Calculated properties

Calculations on tetragonal BaSr2Mn4Hg2As4 [I4/mmm] with DFT-r2SCAN yield a volume per atom of 24 Å³/atom.